Simulation summary

| formula | symmetry | method | remark | result |
|---|---|---|---|---|
| Cl2Mo2O5 | No. 2 | r²SCAN+U+rVV10 | - | cell volume V 151.5 Å³; number of atoms in the cell 9 |
| CN2Ta2Ti | No. 164 | PET-OMAD-S (machine-learned potential) | - | cell volume V (Z = 1) 61.77 Å³ |
| B2 LiMg | - | PET-OMat-S (machine-learned potential) | - | cell volume V 40.10 Å³; number of formula units Z 1 |
| BaSi6N8 | Imm2 | r²SCAN+rVV10 | - | cell volume V (30 atoms) 357.6 Å³; volume per atom 11.92 Å³ |
| CdGaZn | No. 129 | r²SCAN+D3(BJ)-ATM | - | cell volume V (6 atoms) 110.1 Å³ |
| CaPd5 | No. 191 | r2SCAN | - | cell volume V (Z = 1) 107.4 Å³ |
| CaO5Sr4 | No. 87 | HSE06 | - | cell volume V 329.2 Å³; number of formula units Z 2 |
| potassium metavanadate (KVO3) | No. 60 | r2SCAN | - | cell volume V (Z = 8) 679.2 Å³ |
| cubic gallium nitride | - | SevenNet-l3i5+D3(BJ) (machine-learned potential) | - | cell volume V (8 atoms) 92.22 Å³ |
| AlGa3Mg4S10 | No. 8 | MACE-MPA-0+D3(BJ) (machine-learned potential) | - | cell volume V 711.4 Å³; number of formula units Z 2 |
| Cl4PoTe3 | No. 8 | HSE06+D3(BJ) | - | cell volume V (Z = 2) 448.4 Å³ |
| EuFe2Si2 | No. 139 | PBEsol | doubtful | cell volume V (10 atoms) 150.5 Å³; volume per atom 15.05 Å³ |